DFT results

At the r2SCAN level, GaGe2SrZn [I-4m2, No. 119] shows a Ge 4s orbital occupancy per atom of 1.5, a band center ε_4s − E_F of occupied Ge states of -9.14 eV, a Ge 4p orbital occupancy per atom of 3.3 and a band center ε_4p − E_F of occupied Ge states of -3.57 eV.

According to r2SCAN, ScCoNi2Ga4 [R-3m] has a Ga 4s orbital occupancy per atom of 1.1, a band center ε_4s − E_F of occupied Ga states of -7.17 eV, a Ga 4p orbital occupancy per atom of 2.4 and a band center ε_4p − E_F of occupied Ga states of -3.91 eV.

According to r2SCAN+rVV10, Rb2NaInBr6 [I4/m] has a Rb 4p orbital occupancy per atom of 6.0, an occupied Rb 4p band center relative to the valence band maximum of -9.04 eV, an In 5s orbital occupancy per atom of 0.9, an occupied In 5s band center relative to the valence band maximum of -5.55 eV, an In 5p orbital occupancy per atom of 1.5 and a Br 4p orbital occupancy per atom of 5.6.

At the r2SCAN+rVV10 level, PdPS (palladium phosphide sulfide) [Pbcn, No. 60] shows a Pd 4d orbital occupancy per atom of 9.1, an occupied Pd 4d band center relative to the valence band maximum of -3.00 eV, a P 3p orbital occupancy per atom of 3.3, an occupied P 3p band center relative to the valence band maximum of -4.55 eV, a S 3p orbital occupancy per atom of 4.5 and an occupied S 3p band center relative to the valence band maximum of -3.68 eV.

At the r2SCAN level, AuTi5N4 [R-3m] shows an Au 5d orbital occupancy per atom of 9.6, a band center ε_5d − E_F of occupied Au states of -4.83 eV, a Ti 3d orbital occupancy per atom of 2.6, a band center ε_3d − E_F of occupied Ti states of -3.49 eV, a N 2p orbital occupancy per atom of 4.2 and a band center ε_2p − E_F of occupied N states of -5.64 eV.

According to r2SCAN+U, I6InNa2Pu [R3, No. 146] has an I 5p orbital occupancy per atom of 5.4 and an occupied I 5p band center relative to the valence band maximum of -1.89 eV.

According to r2SCAN, Ni5Sb3Y [Cmcm, No. 63] has a Sb 5p orbital occupancy per atom of 3.7 and a band center ε_5p − E_F of occupied Sb states of -4.18 eV.

At the r2SCAN level, inverse perovskite lithium strontium hydride [Pm-3m, No. 221] shows a H 1s orbital occupancy per atom of 1.6 and an occupied H 1s band center relative to the valence band maximum of -2.53 eV.